DFT results

Compound & Space group & System & Method & Remark & Result & expt. \\
\hline
GeSbTe$_{3}$ & R$\bar{3}$, rhombohedral & neutral Te vacancy (V$_{Te}$), Te-rich & r2SCAN+rVV10 & - & E$_{form}$ 1.03 eV & - \\
Ag$_{3}$GaBr$_{2}$F$_{6}$ & C2/m, monoclinic & - & r2SCAN & - & zz component of the Ga electric-field-gradient tensor in its principal axis system -3.78 ×10²¹ V/m²; (V$_{xx}$ − V$_{yy}$)/V$_{zz}$ at the Ga site 0.44; abs(C$_{Q}$) for Ga 15.6 MHz; position of the highest-frequency peak in the gallium NQR spectrum 8.06 MHz; zz component of the Br electric-field-gradient tensor in its principal axis system 28.8 ×10²¹ V/m²; (V$_{xx}$ − V$_{yy}$)/V$_{zz}$ at the Br site 0.55 & - \\
Ca$_{2}$InSn$_{3}$ & Cmmm, orthorhombic & - & r2SCAN & - & mean net atomic charge of Ca from Bader analysis 1.31 e; mean net atomic charge of In from Bader analysis -0.17 e; mean net atomic charge of Sn from Bader analysis -0.82 e & - \\
CdHg$_{4}$STe$_{4}$ & Imm2, orthorhombic & - & LDA & doubtful: it includes the strain energy of another functional's geometry & formation enthalpy -0.19 eV per atom & - \\
Pt$_{3}$Au$_{2}$ & P$\bar{3}$m1, trigonal & - & LAK & - & average DOS within approximately ±0.2 eV of the Fermi level 0.864 states/eV per atom & - \\
TlCuMn$_{2}$Cl$_{6}$ & C2/c, monoclinic & - & r2SCAN+U+rVV10 & - & E$_{hull}$ 111 meV/atom; mass per unit volume 3.69 g/cm³; formation energy per atom including spin-orbit coupling -1.216 eV per atom & - \\
bixbyite indium(III) oxide & Ia$\bar{3}$, cubic & vacancy-N pair (V$_{O}$–N$_{O}$) & PBE0 & - & metastable transition level ε(+1/+2) measured from the VBM 1.32 eV & - \\
Y$_{2}$Zn$_{2}$Al (100) surface & P4/mbm, tetragonal & 10.4 Å thick film & PET-MAD-S 1.6 (machine-learned potential) & - & specific surface energy 1.29 J m-2 & - \\
AgAuN4Te2 & P-1 & +1.5% uniaxial strain along [010], other dimensions held & r2SCAN+D3(BJ)-ATM+SOC & - & calculated minimum direct energy gap 0.916 eV & - \\
interface between Zn (0001) and MgWO$_{4}$ ($\bar{1}$11) & - & - & r2SCAN+rVV10 & this method failed a lab check: a work of adhesion's change between two substrates & ideal work of separation 0.40 J m-2; effective work of adhesion min(W$_{sep}$, 2γ_metal) 0.40 J m-2; contact angle θ 108 ° & - \\
Hf$_{3}$TiO$_{8}$ & I$\bar{4}$2m, tetragonal & Cl-for-O substitution (Cl$_{O}$), atomic position 8i: 0.22, 0.22, 0.41 & r2SCAN with HSE06 band edges & further charges may be stable & ZPL position for hole capture by a center of charge 0 4.29 eV; E$_{rel}$ (h⁺ capture at q = 0) 0.53 eV; average phonon energy for hole capture in charge state 0 77 meV; lower-bound estimate of the Huang–Rhys parameter S for hole trapping in charge state 0 6.8; E$_{em}$ (radiative h⁺ capture, initial charge 0) 3.76 eV & - \\
ZrGaGe & Cmcm, orthorhombic & - & r2SCAN & - & bulk modulus 112 GPa & - \\
Im-3m Li(110) on P63/mmc MnBi(10-10) & - & - & r2SCAN+rVV10 & - & ideal work of separation 1.67 J m-2; minimum interfacial distance 2.83 Å; contact potential across the interface -1.16 eV & - \\
β-iron(II) selenide & P4/nmm, tetragonal & - & PBE0 & - & formation enthalpy -0.59 eV per atom & formation enthalpy -75.3 kJ/mol, or -0.39 eV/atom (298 K) \\
K$_{5}$NaO$_{2}$Cl$_{2}$ & Amm2, orthorhombic & - & r2SCAN+SOC & - & valence-band spin-splitting energy 0.00 meV; spin-splitting energy ΔE (CB) 0.00 meV & - \\
V$_{3}$MoGa$_{2}$C$_{2}$ & P3m1, trigonal & - & r2SCAN & - & bare Drude plasma energy 3.83 eV; lowest principal unscreened plasma frequency 1.84 eV; energy of the lowest-lying plasmon 18.85 eV; solar absorptance α$_{s}$ (opaque) 47 %; daylight transmittance of a 10 nm film 23 %; hyperbolic window width 0.00 eV & - \\
Ba$_{2}$Mg$_{2}$Pd & C2/c, monoclinic & - & r2SCAN & - & interband part of Im ε(ω) at a photon energy of 0.5 eV 69; interband part of Im ε(ω) at a photon energy of 0.75 eV 42; interband part of Im ε(ω) at a photon energy of 1 eV 32; interband part of Im ε(ω) at a photon energy of 1.25 eV 22; interband part of Im ε(ω) at a photon energy of 1.5 eV 17; interband part of Im ε(ω) at a photon energy of 2 eV 12 & - \\
AgInCr$_{4}$Te$_{8}$ & F$\bar{4}$3m, cubic & - & r2SCAN+rVV10 & - & Bader volume averaged over Ag sites 25.1 Å3; Bader volume averaged over In sites 24.6 Å3; Bader volume averaged over Cr sites 12.5 Å3; Bader volume averaged over Te sites 36.0 Å3 & - \\
C$_{2}$H$_{2}$N$_{4}$O$_{12}$ & P2$_{1}$/c, monoclinic & (010) in-plane biaxial strain of +1.2% & rVV10 & - & hole effective mass m$_{h}$* harmonically averaged over directions 4.144 m₀; strain energy 0.228 meV/atom; mean in-plane normal stress in the tension-positive convention 0.288 GPa & - \\
Rb$_{3}$Ca$_{2}$NpS$_{6}$ & C2/m, monoclinic & 237Np Mössbauer spectrum & r2SCAN+rVV10 & - & δ(Np) relative to NpAl$_{2}$ -20 mm/s & - \\
MgCd$_{2}$O$_{3}$ & Cc, monoclinic & - & MACE-MPA-0+D3(BJ) (machine-learned potential) & - & mean atomic volume 14.9 Å³/atom & - \\
Tl$_{3}$La$_{2}$ScS$_{6}$ & C2/m, monoclinic & - & HSE06 & - & calculated band-gap energy 2.06 eV & - \\
Sb$_{3}$SeS$_{3}$ & P$\bar{1}$, triclinic & - & HSE06+SOC & - & intrinsic thermopower at 300 K with a scattering rate proportional to the density of states -2 uV/K; intrinsic thermopower at 600 K with a scattering rate proportional to the density of states -10 uV/K; intrinsic thermopower at 900 K with a scattering rate proportional to the density of states -16 uV/K & - \\
InSbS3 & Pnma & S 2p3/2 core level & HSE06 & - & VBM-referenced binding energy (BE) 159.95 eV & - \\
MgCd3S4 & P-43m & electrons & r2SCAN+SOC & - & (S²σ/τ)_max at T = 300 K 1.8 ×10¹⁰ W/(m K² s); (S²σ/τ)_max at T = 600 K 5.0 ×10¹⁰ W/(m K² s); (S²σ/τ)_max at T = 900 K 9.0 ×10¹⁰ W/(m K² s) & - \\
VP2O4Cl7 & P-1 & - & r2SCAN+rVV10 & - & electron occupation of the 3d subshell per vanadium atom 3.0; centroid of the occupied V 3d PDOS (E$_{VBM}$ = 0) -3.02 eV; electron occupation of the 3p subshell per phosphorus atom 1.3; centroid of the occupied P 3p PDOS (E$_{VBM}$ = 0) -5.45 eV; electron occupation of the 2p subshell per oxygen atom 4.8; centroid of the occupied O 2p PDOS (E$_{VBM}$ = 0) -2.99 eV & - \\
Ca$_{5}$MgZn$_{4}$ & P4/mmm, tetragonal & - & r2SCAN & - & C11 54.8 GPa; C12 22.4 GPa; C13 25.4 GPa; C33 47.9 GPa; C44 33.5 GPa; C66 28.5 GPa & - \\
ZnIn2SnF6 & R-3 & - & r2SCAN & - & CBM effective mass 0.53 m₀ & - \\
LaAgAl6 & P4/mmm & - & r2SCAN & - & zz component of the La electric-field-gradient tensor in its principal axis system 4.72 ×10²¹ V/m²; (V$_{xx}$ − V$_{yy}$)/V$_{zz}$ at the La site 0.00; abs(C$_{Q}$) for La 23.5 MHz; position of the highest-frequency peak in the lanthanum NQR spectrum 5.04 MHz; zz component of the Ag electric-field-gradient tensor in its principal axis system 4.65 ×10²¹ V/m²; (V$_{xx}$ − V$_{yy}$)/V$_{zz}$ at the Ag site 0.00 & - \\
BeGeN$_{2}$ (110) surface & Pna2$_{1}$, orthorhombic & top layer GeN, then GeN and BeN & r2SCAN & - & shift of the outer N atoms toward the vacuum, relative to the slab midplane 0.38 Å; shift of the outer Ge atoms toward the vacuum, relative to the slab midplane -0.07 Å & - \\
Y$_{2}$Ni$_{3}$Ge$_{2}$ & C2/m, monoclinic & - & r2SCAN & - & bare Drude plasma energy 3.52 eV; lowest principal unscreened plasma frequency 2.30 eV; energy of the lowest-lying plasmon 15.92 eV; solar absorptance α$_{s}$ (opaque) 45 %; daylight transmittance of a 10 nm film 28 %; hyperbolic window width 0.00 eV & - \\
SrNdCuS$_{3}$ & Pnma, orthorhombic & - & r2SCAN & 4f levels left out & E$_{hull}$ 0.0 meV/atom; mass per unit volume 4.71 g/cm³ & - \\